r²SCAN predicts that RhIr2 (P-3m1) has an EFG asymmetry parameter η at the Rh site of 0.00. r²SCAN gives rhombohedral Ac-Ir-Hg compound Ac2IrHg (R-3m) an EFG asymmetry parameter η at the Ac site of 0.00. r²SCAN gives cubic sodium strontium chromium hydride NaSrCrH6 (F-43m) an EFG asymmetry parameter η at the Cr site of 0.00, an absolute value of the nuclear quadrupole coupling constant of chromium of 0.033 MHz, a highest Cr NQR frequency of 0.017 MHz, a Vzz(H) of 0.60 ×10²¹ V/m², an EFG asymmetry parameter η at the H site of 0.34 and an absolute value of the nuclear quadrupole coupling constant of hydrogen of 0.041 MHz. r²SCAN predicts that LaScAs2 (R-3m) has an EFG asymmetry parameter η at the As site of 0.00, an absolute value of the nuclear quadrupole coupling constant of arsenic of 2.01 MHz and a highest As NQR frequency of 1.01 MHz. r²SCAN predicts that triclinic platinum boride Pt13B2 (P-1) has an EFG asymmetry parameter η at the B site of 0.82, an absolute value of the nuclear quadrupole coupling constant of boron of 0.506 MHz and a highest B NQR frequency of 0.280 MHz.